DFT results

intermetallic Sc<sub>4</sub>IrCu<sub>2</sub>Al (space group R-3m, rhombohedral) | r²SCAN | absolute value of the nuclear quadrupole coupling constant of aluminum: 2.99 MHz | Al NQR frequency ν<sub>NQR</sub> (highest line): 0.898 MHz
intermetallic CrFe<sub>4</sub>Al<sub>3</sub> (space group P4/mmm, tetragonal) | r²SCAN | average volume of chromium atoms by Bader partitioning: 11.0 Å3 | average volume of iron atoms by Bader partitioning: 16.3 Å3 | average volume of aluminum atoms by Bader partitioning: 7.1 Å3
BiSeI (space group P2<sub>1</sub>/m, monoclinic) | DD-RSH-CAM | theoretical band gap: 1.98 eV [lab value: BiSeI (SbSI type, Pnma): band gap = 1.32 eV]
Co2Fe3Sb(PO4)6 (space group P1) | r2SCAN+U | occupation n_3d per Co atom: 7.1 | VBM-referenced center of mass of the occupied Co 3d partial DOS: -2.57 eV | occupation n_3d per Fe atom: 5.6 | VBM-referenced center of mass of the occupied Fe 3d partial DOS: -5.68 eV | occupation n_5s per Sb atom: 0.7 | VBM-referenced center of mass of the occupied Sb 5s partial DOS: -10.53 eV